First-principles data

- La₄C₅Cl₂ in C2/m, No. 12: DFT (r2SCAN) energy above the hull (EAH) 13 meV atom⁻¹, E_coh 6.17 eV atom⁻¹, electronic DOS g(E_F) 0.36 per eV per atom, bare Sommerfeld coefficient 9.5 mJ/(mol K²), ρ 4.99 g cm⁻³
- GeMo₂C₂Sn in I4̄m2, No. 119: PBEsol+DMFT coefficient of the T-linear term in the electronic heat capacity 11.142 mJ/(mol K²)
- Ca3Pd2Ga3Ge in P-62m: DFT (r2SCAN) energy above the hull (EAH) 117 meV atom⁻¹, E_coh 3.61 eV atom⁻¹, electronic DOS g(E_F) 0.29 per eV per atom, bare Sommerfeld coefficient 6.21 mJ/(mol K²), ρ 5.56 g cm⁻³
- Zr₃Cu₄Zn₄ in Immm, No. 71: DFT (r2SCAN) energy above the hull (EAH) 81 meV atom⁻¹, E_coh 3.70 eV atom⁻¹, electronic DOS g(E_F) 0.57 per eV per atom, bare Sommerfeld coefficient 14.9 mJ/(mol K²), ρ 7.73 g cm⁻³